Simulation summary

compound, symmetry, functional, POP share of the total hole scattering rate at 600 K (pure crystal) [%], "p-type power factor anisotropy at 600 K (AMSET, best-axis peak over worst-axis value at the same doping)", doping-optimised p-type AMSET power factor along the most favourable axis at 600 K [μW/(cm K²)], AMSET electrical conductivity at 600 K for a hole concentration of 10¹⁹ cm⁻³ [S/cm], hole drift mobility μ computed using AMSET at a carrier density of 10¹⁹ cm⁻³ and 600 K [cm²/(V s)]
ZnGaAsS, "R3m, #160", "AMSET without the carriers' screening of phonons (r2SCAN's bands fitted to HSE06's, with spin-orbit coupling)", 94, 18.5, 20.0, 59, 37
KCuSe, "P63/mmc, #194", "AMSET without the carriers' screening of phonons (r2SCAN's bands fitted to HSE06's, with spin-orbit coupling)", 94, 1000, 25.1, 21, 13